Simulation summary

Calculations on Li3Ni2VO6 (space group #12) with PBE+U yield a volume of the unit cell of 218.4 Å³, a number of formula units Z of 2 and a volume per atom of 9.100 Å³. With r2SCAN, we obtain for tungsten phosphide (WP) (space group #109) a volume of the unit cell of 115.9 Å³ and a number of atoms in the cell of 8. With r2SCAN, we obtain for Ca2Cu2Ga (space group Immm) a volume of the unit cell (10 atoms) of 205.0 Å³ and a volume per atom of 20.50 Å³. With PET-OMAD-S (machine-learned potential), we obtain for Ti2WSi6 (space group #21) a volume of the unit cell (18 atoms) of 244.3 Å³. Calculations on Na6GeI8 (space group #225) with r2SCAN+rVV10 yield a volume of the unit cell (Z = 4) of 2048 Å³. With r2SCAN, we obtain for KRbNaInF6 (space group #216) a volume of the unit cell of 636.3 Å³ and a number of formula units Z of 4. Calculations on terbium(III) oxide (Tb2O3) (space group #15) with r2SCAN yield a volume of the unit cell of 1831 Å³ and a number of atoms in the cell of 120. With r2SCAN, we obtain for Sc4Zr5 (space group #139) a volume of the unit cell of 428.8 Å³ and a number of atoms in the cell of 18. With r2SCAN, we obtain for LaLuO3 (space group Pnma) a volume of the unit cell (20 atoms) of 294.6 Å³. With r2SCAN, we obtain for NbTcSb (space group #139) a volume of the unit cell (12 atoms) of 228.1 Å³ and a volume per atom of 19.01 Å³. Calculations on Ir6InSn2B3 (space group #51) with r2SCAN yield a volume of the unit cell (Z = 2) of 340.1 Å³. With PBEsol, we obtain for hcp Cd (space group P63/mmc) a volume of the unit cell (2 atoms) of 41.80 Å³ and a volume per atom of 20.90 Å³. Calculations on Sc2Si2Se (space group #187) with r2SCAN yield a volume of the unit cell (Z = 1) of 93.30 Å³. With PET-MAD-S 1.6+D3(BJ) (machine-learned potential), we obtain for MoSSe (space group P63mc) a volume of the unit cell (Z = 2) of 114.8 Å³. Calculations on TiGaSb (space group #43) with PBEsol yield a volume of the unit cell (Z = 8) of 431.0 Å³. With r2SCAN, we obtain for Ba7Nb6O21 (space group #166) a volume of the unit cell (hexagonal axes, 102 atoms) of 1449 Å³. With r2SCAN, we obtain for Ti4MoRh3 (space group #123) a volume of the unit cell of 120.1 Å³ and a number of atoms in the cell of 8. With r2SCAN, we obtain for InB2AsBi2 (space group #8) a volume of the unit cell (12 atoms) of 269.2 Å³. Calculations on Au (space group Im-3m) with EAM (force field) yield a volume of the unit cell (2 atoms) of 36.09 Å³. With r2SCAN, we obtain for NaBaCd4 (space group #216) a volume of the unit cell (24 atoms) of 661.0 Å³. With r2SCAN, we obtain for La2CuCoO6 (space group #14) a volume of the unit cell of 230.2 Å³, a number of formula units Z of 2 and a volume per atom of 11.51 Å³. With r2SCAN, we obtain for Mn4Pd5Sn4 (space group #115) a volume of the unit cell of 240.5 Å³ and a number of formula units Z of 1. Calculations on SiGe (space group #166) with PBE yield a volume of the unit cell (hexagonal axes) of 265.1 Å³ and a number of formula units Z of 6. Calculations on Na3NdAc2Se6 (space group C2/m) with r2SCAN+rVV10 yield a volume of the unit cell of 695.8 Å³, a number of atoms in the cell of 24 and a volume per atom of 28.99 Å³.